Calculated properties

SrFe4Sb12 in Im-3; DFT (PBE) (remark: other calculations of this phase find no net moment); total spin moment per formula unit 1.98 μB
BeSrSiO<sub>4</sub> in P6<sub>3</sub>; DFT (PBE); total spin moment per formula unit 0.00 μB
SnCuSc in P6<sub>3</sub>mc; hybrid DFT (HSE06); total spin moment per formula unit 0.00 μB
Mo<sub>3</sub>Zr in Pm-3n; r2SCAN+rVV10; total spin moment per formula unit 0.00 μB
CoSr<sub>2</sub>BaSi<sub>2</sub>O<sub>8</sub> in P-3m1; hybrid DFT (HSE06) (remark: another spin order may be lower); total spin moment per formula unit 3.00 μB
Sc4SbTe3 in I4/mmm; vdW-DF3-opt2; total spin moment per formula unit 0.00 μB
In<sub>4</sub>Au<sub>4</sub>K in I4/m; DFT (r2SCAN); total spin moment per formula unit 0.00 μB
As$_{3}$MnNi$_{4}$Y$_{2}$ in P-4m2, #115; mBEEF (remark: another spin order may be lower); total spin moment per formula unit 4.17 μB
Mn<sub>4</sub>PtCo<sub>3</sub> in Im-3m; DFT (PBEsol) (remark: another spin order may be lower); total spin moment per formula unit 16.97 μB
ReTaTe<sub>4</sub> in Pc; r2SCAN+rVV10; total spin moment per formula unit 0.00 μB
NbLiCs<sub>2</sub>Te<sub>4</sub> in Fddd; r2SCAN+rVV10; total spin moment per formula unit 0.00 μB
ZnPd<sub>5</sub> in P-62m; DFT (r2SCAN); total spin moment per formula unit 0.00 μB